DFT results

La2SnTe4 (I-42d) by r2SCAN+rVV10 -> ΔEf -1.4 eV per atom
K2CuBAs2 (C2/m) by r2SCAN -> ε∞ 6.96
KCuBr3 (P21/c) by r2SCAN+rVV10 -> current spin polarization along the optimal direction 0.0 %, largest altermagnetic band splitting 0.00 eV, average altermagnetic spin splitting 0.000 eV, altermagnetic (AM) stabilisation energy ΔE = min(E_non-AM) − min(EAM) -6.9 meV per magnetic atom
Ag2RuNbO6 (R3) by r2SCAN -> density ρ 6.43 g cm⁻³, cohesion energy 4.97 eV per atom
LaYSn6 (Fm-3m) by anisotropic Eliashberg theory in r2SCAN -> Tc within anisotropic Migdal-Eliashberg theory at the r2SCAN level 6.0 K
SbOBr (P4/nmm) by r2SCAN -> electron effective mass 0.37 m0
Be18Al2SiC11 (P3m1) by r2SCAN -> calculated direct band gap 2.17 eV
LiZnGa (Cmcm) by r2SCAN -> density ρ 5.29 g cm⁻³, cohesion energy 2.17 eV per atom, electronic density of states at the Fermi level N(EF) 0.271 per eV per atom
Sc2PtAu (P4/mmm) by r2SCAN -> density ρ 10.81 g cm⁻³, decomposition energy ΔEd (compound minus competing phases) 21 meV per atom, cohesion energy 5.36 eV per atom
MoReS4 (Pmma), sheet, 2 layers by PBE+D3(BJ) -> cleavage energy Ecl 0.6 J/m^2
KPd3O6 (C2221) by PBE -> density ρ 3.81 g cm⁻³, decomposition energy ΔEd (compound minus competing phases) 232 meV per atom, cohesion energy 3.44 eV per atom, electronic density of states at the Fermi level N(EF) 0.43 per eV per atom
BaGd2NiO5 (Immm) by r2SCAN+U -> magnetic moment 0.0 μ_B/atom
Ca2ZrTiO6 (R3) by r2SCANh -> calculated energy band gap 5.3 eV
ScAlN2 (P3m1), under biaxial strain of +2.4% in the (0001) plane by AM05 (remark: without LO-TO splitting) -> highest-frequency Γ mode without LO–TO splitting 635 1/cm
LiCu3SiS4 (P-43m) by r2SCAN -> ΔEf -0.6 eV per atom
K2Ti2Sn2O7 (P-3m1) by r2SCAN -> magnetic moment 0.0 μ_B/atom
In2AlP3 (P3m1) by HSE03 -> calculated minimum direct band gap 1.909 eV
Na2Ca2I3Br3 (R32) by r2SCAN -> magnetic moment 0.0 μ_B/atom
Sr2ZrRuO6 (I4/m), under biaxial strain of +3.6% in the (001) plane by r2SCAN -> a 5.871 Å, c lattice constant 7.953 Å, density ρ 5.616 g cm⁻³, mean distance to the closest neighbouring atom 2.150 Å, min. O–1NN distance 1.935 Å, largest O–ligand distance in the first coordination shell 2.123 Å
K2RuCl6 (I4/mmm) by r2SCAN+rVV10 -> magnetic moment 0.0 μ_B/atom
β-PbO, 2D sheet, 2L by rVV10 -> cleavage energy Ecl 0.4 J/m^2
KBi2O3I (R3m) by r2SCAN+rVV10 -> density ρ 5.55 g cm⁻³, cohesion energy 3.57 eV per atom
EuCr2B6 (Immm) by r2SCAN -> atomic volume 9 Å^3/atom
PbFe3Ti4O12 (Im-3) by r2SCAN+U -> density ρ 5.89 g cm⁻³, decomposition energy ΔEd (compound minus competing phases) 44 meV per atom